Calculated properties

| Compound | Symmetry | Theory | Result |
|---|---|---|---|
| Li<sub>2</sub>PbMgSn<sub>2</sub>O<sub>8</sub> | #96 | r²SCAN | conventional cell volume (Z = 4) 688.2 Å³ |
| Sr2Cu2HgO2Se2 | I4/mmm | r²SCAN | cell volume (18 atoms) 340.3 Å³; volume per atom 18.90 Å³ |
| La<sub>2</sub>O<sub>3</sub> | #60 | PET-OMat-S+D3(BJ) (machine-learned potential) | cell volume V (Z = 4) 340.9 Å³ |
| PtPdNi<sub>2</sub> | #47 | EAM (force field) | unit cell volume 51.09 Å³; number of atoms in the cell 4 |
| rutile WO2 | P42/mnm | LDA | conventional cell volume 65.01 Å³; number of formula units Z 2 |
| Sn5STe4 | I4/mmm | vdW-DF-C09 | unit cell volume (20 atoms) 612.1 Å³ |
| Ti3N2O | C2/m | HSE12s | volume of the conventional unit cell (Z = 4) 224.9 Å³ |
| Cs<sub>2</sub>PbFeI<sub>5</sub>F | #8 | r2SCAN+U | volume of the unit cell 783.6 Å³; number of formula units Z 2 |
| FrKNaSb | #164 | HSE06 | unit-cell volume (Z = 2) 355.0 Å³ |
| Sc<sub>3</sub>V<sub>2</sub>F<sub>15</sub> | #25 | r2SCAN+U | unit cell volume 324.4 Å³; number of atoms in the cell 20 |
| WSiC<sub>2</sub> | #156 | PBEsol | unit-cell volume (12 atoms) 138.1 Å³; volume per atom 11.51 Å³ |
| SnSiGe<sub>2</sub> | #25 | PBE | cell volume V 103.4 Å³; number of formula units Z 1; volume per atom 25.86 Å³ |
| TaS | P-6m2 | r²SCAN | cell volume (2 atoms) 30.75 Å³ |
| GeSbTe2Cl | R3m | r2SCAN+rVV10 | cell volume (hexagonal axes) 450.6 Å³; number of formula units Z 3 |
| TeSO<sub>4</sub> | #46 | SevenNet-0 (machine-learned potential) | unit cell volume (Z = 4) 380.7 Å³ |
| LaRuNiP<sub>2</sub> | #119 | HSE06 | unit cell volume 166.9 Å³; number of formula units Z 2 |